Q: What does HSE06 give for Ti3Al (P63/mmc) (-1% biaxial strain in the (11-20) plane)?
A: The calculated energy band gap is 0.00 eV.
Experiment gives unstrained Ti3Al (P63/mmc) a band gap of 0 eV (metallic, no gap).